Computed values

CuAl2AsS2 (I-4m2)
functional: DFT-LDA
unit cell volume: 230.9 Å³
number of atoms in the cell: 12

Y8AgGe3Te4 (R-3m)
functional: r2SCAN+rVV10
unit-cell volume (hexagonal axes): 1315 Å³
number of formula units Z: 3